orthorhombic FeIn6Rh (space group Pmn21); DFT-PBEsol; unit-cell volume: 337.9 Å³; number of formula units Z: 2
Li2O (space group Pn-3m); PBE+D3; cell volume (Z = 2): 69.18 Å³
monoclinic SrTe8Zr4 (space group C2/m); DFT-PBEsol; cell volume V (Z = 2): 865.3 Å³; volume per atom: 33.28 Å³
Na2MgIn2S5 (space group R3m); DFT (r2SCAN); volume of the conventional unit cell (hexagonal axes): 1236 Å³; number of formula units Z: 6
Zn2Te3O8 (space group C2/c); HSE06+D3; unit cell volume (52 atoms): 741.5 Å³
trigonal CaH2O2 (space group P-3m1); r²SCAN+rVV10; volume of the unit cell: 52.50 Å³; number of atoms in the cell: 5
orthorhombic Ge2Si2TaTi (space group F222); optB88-vdW; unit cell volume (24 atoms): 375.8 Å³; volume per atom: 15.66 Å³
tetragonal Al2CoCrPt2Ti2 (space group P-4m2); PET-OMat-S (machine-learned potential); volume of the unit cell: 112.7 Å³; number of formula units Z: 1
trigonal CdHgSTe (space group P3m1); PET-OMAD-S (machine-learned potential); cell volume: 118.1 Å³; number of formula units Z: 1; volume per atom: 29.51 Å³
rhombohedral CuGePSe (space group R3m); DFT (r2SCAN); volume of the conventional unit cell (hexagonal axes): 244.0 Å³; number of atoms in the cell: 12; volume per atom: 20.33 Å³
Ni2GaBi (space group Pmn21); SevenNet-0 (machine-learned potential); cell volume V (8 atoms): 129.7 Å³
cubic BiNb6Sb (space group Pm-3); SCAN; cell volume V (Z = 1): 151.2 Å³; volume per atom: 18.90 Å³
monoclinic Al8As2Bi2NPSb2 (space group Pm); PET-OMAD-S (machine-learned potential); unit-cell volume: 397.9 Å³; number of atoms in the cell: 16
cubic F6KLaLi2 (space group Fm-3m); hybrid DFT (HSE06); cell volume V (40 atoms): 443.6 Å³
Pt11Bi (space group C2/m); r²SCAN+rVV10; unit-cell volume: 386.9 Å³; number of formula units Z: 2
triclinic F8PbPd (space group P-1); r²SCAN+rVV10; volume of the unit cell: 127.9 Å³; number of formula units Z: 1